First-principles data

Within HSE06 with spin–orbit coupling, holes in malayaite (CaSnSiO5) is found to have a Seebeck coefficient at 900 K and a carrier concentration of 1e+18 cm⁻³ of 783 μV K⁻¹, a Seebeck coefficient at 900 K and a carrier concentration of 1e+19 cm⁻³ of 584 μV K⁻¹, a Seebeck coefficient at 900 K and a carrier concentration of 1e+20 cm⁻³ of 386 μV K⁻¹ and a Seebeck coefficient at 900 K and a carrier concentration of 1e+21 cm⁻³ of 186 μV K⁻¹.
Ca2FeNi3P4 (P-4m2) was studied in r²SCAN with spin–orbit coupling, where its MAE density equals -0.69 MJ/m³ and its magnetic anisotropy energy (MAE) equals -0.63 meV per magnetic atom.